Simulation summary

[revTPSS] ordered PbS0.5Se0.5 [P4/mmm] (remark: doubtful: it includes the strain energy of another functional's geometry): energy relative to the Pmn21 structure = 0.800 meV/atom